Computed values

Task: estimate the DFT (r2SCAN) result for PuAsTe [P4/nmm].
Answer: cell volume V (6 atoms) 154.3 Å³

Q: What does BLYP give for Zr6RuRh intermetallic [I4/mmm]?
A: The cell volume (Z = 2) is 337.2 Å³.

Task: estimate the SOGGA result for Ti5Mo4Ru intermetallic [P4/mmm].
Answer: cell volume 149.2 Å³ and number of atoms in the cell 10

Q: What does DFT (PBEsol) give for BaSrMgGa2As4 [Cm]?
A: The unit cell volume (18 atoms) is 434.3 Å³.

Task: estimate the HSE06+D3 result for pyrochlore Ta2Sn2O7.
Answer: conventional cell volume 1176 Å³ and number of formula units Z 8

Q: What does r2SCAN+D4 give for Al(OH)3 [P1]?
A: The cell volume V (Z = 2) is 103.3 Å³.

Task: estimate the MACE-MPA-0 (machine-learned potential) result for Sc6TeO12 [R-3].
Answer: unit cell volume (hexagonal axes) 670.1 Å³ and number of formula units Z 3

Task: estimate the PBE+U result for NaMnSi2O6 [C2/c].
Answer: volume of the conventional unit cell (40 atoms) 442.8 Å³

Q: What does SevenNet-l3i5 (machine-learned potential) give for ordered AgAsSe1.75S0.25 [R3m]?
A: The volume of the unit cell (hexagonal axes) is 1046 Å³, the number of atoms in the cell is 48 and the volume per atom is 21.79 Å³.

Q: What does hybrid DFT (HSE06) give for Bi4Ge3O12 [I-43d]?
A: The unit cell volume (76 atoms) is 1192 Å³ and the volume per atom is 15.69 Å³.

Task: estimate the rev-vdW-DF2 result for Ba2N [R-3m].
Answer: conventional cell volume (hexagonal axes, 9 atoms) 319.7 Å³ and volume per atom 35.52 Å³

Q: What does DFT (PBEsol) give for HfPd9Sn2 intermetallic [P4/mmm]?
A: The cell volume is 187.4 Å³ and the number of formula units Z is 1.

Q: What does DFT (PBEsol) give for ordered Rb0.5K0.5SrSb [P4mm]?
A: The volume of the conventional unit cell (6 atoms) is 261.0 Å³.

Task: estimate the DFT (r2SCAN) result for Ga2CdSiP4 [I-4].
Answer: volume of the conventional unit cell 332.3 Å³, number of formula units Z 2 and volume per atom 20.77 Å³

Task: estimate the DFT (r2SCAN) result for FeCoRhGa intermetallic [F-43m].
Answer: cell volume 201.4 Å³ and number of formula units Z 4

Q: What does rev-vdW-DF2 give for ordered W0.75Mo0.25Te2 [P-6m2]?
A: The volume of the unit cell is 305.3 Å³, the number of atoms in the cell is 12 and the volume per atom is 25.44 Å³.

Q: What does PBE+D4 give for CsCl-type AuMg?
A: The cell volume V is 35.21 Å³, the number of formula units Z is 1 and the volume per atom is 17.61 Å³.

Q: What does DFT (r2SCAN) give for NbAgHg [Cmme]?
A: The unit cell volume (Z = 4) is 232.1 Å³.

Q: What does PET-MAD-S 1.6 (machine-learned potential) give for HfTaGaC [P-3m1]?
A: The volume of the unit cell is 121.3 Å³ and the number of atoms in the cell is 8.

Q: What does r2SCAN+rVV10 give for the cesium plutonium chloride Cs3Pu2Cl8 [P-1]?
A: The cell volume (13 atoms) is 455.4 Å³.

Task: estimate the DFT (r2SCAN) result for Ba6PdHg3 intermetallic [Immm].
Answer: cell volume (40 atoms) 1600 Å³

Q: What does PET-OMAD-S (machine-learned potential) give for LaIrIn4 intermetallic [Pmma]?
A: The cell volume (Z = 2) is 275.2 Å³.

Task: estimate the r2SCAN+D4 result for SiS2-type beryllium dichloride.
Answer: unit cell volume 267.4 Å³ and number of formula units Z 4

Task: estimate the DFT (r2SCAN) result for B27 titanium monosilicide.
Answer: volume of the unit cell 117.9 Å³, number of atoms in the cell 8 and volume per atom 14.74 Å³

Q: What does DFT-LDA give for ordered Zn0.5Cd0.5S0.5Se0.25Te0.25 [Amm2]?
A: The volume of the unit cell (16 atoms) is 388.8 Å³.

Q: What does DFT (r2SCAN) give for CoF2 [P42/mnm]?
A: The cell volume is 69.27 Å³ and the number of atoms in the cell is 6.

Q: What does r2SCAN+rVV10 give for CaTiBi3 intermetallic [Pbcm]?
A: The unit cell volume is 561.8 Å³ and the number of formula units Z is 4.

Task: estimate the hybrid DFT (HSE06) result for the gallium hafnium oxide Ga2HfO5 [C2/m].
Answer: conventional cell volume 413.8 Å³ and number of formula units Z 4

Task: estimate the DFT (r2SCAN) result for NaCu3Ru4O12 [Im-3].
Answer: unit cell volume 402.0 Å³, number of formula units Z 2 and volume per atom 10.05 Å³

Task: estimate the DFT (r2SCAN) result for Mg2CuGa3 [Pmm2].
Answer: conventional cell volume 101.9 Å³, number of formula units Z 1 and volume per atom 16.98 Å³

Q: What does PBEsol+D3(BJ) give for CsPS3 [Immm] (remark: doubtful: it relaxed to a cell whose proportions differ from the given one's by over 8%)?
A: The unit cell volume (20 atoms) is 525.4 Å³ and the volume per atom is 26.27 Å³.

Task: estimate the DFT (r2SCAN) result for NiCo3 intermetallic [Pm-3m].
Answer: unit cell volume (4 atoms) 42.78 Å³ and volume per atom 10.69 Å³